DFT results

formula; space group; case; theory; static ω_min in the supercell (SCPH, r2SCAN-corrected ML potential, T = 300 K) [cm^-1]; static frequency of the softest cell-doubling mode at 300 K (SCPH, r2SCAN-corrected potential) [cm^-1]; static ω(Γ) of the lowest optical branch at T = 300 K (SCPH, ML potential corrected to r2SCAN) [cm^-1]; static frequency of the softest zone-centre optic mode, when that mode is polar, from SCPH at 300 K using an r²SCAN-corrected interatomic potential [cm^-1]; degree of anharmonicity at 300 K with zero-point vibrations included (SCPH, ML potential corrected to r2SCAN); mean atomic volume at 300 K by SCPH with an r²SCAN-corrected machine-learned force field [Å³ per atom]
SrPbLa2Ni2Ru2O12; No. 146; temperature: 300; self-consistent phonons (a learned potential corrected by r²SCAN, on DFT's structure as the potential relaxed it when warm); 47; 47; 59; 59; 0.23; 12.27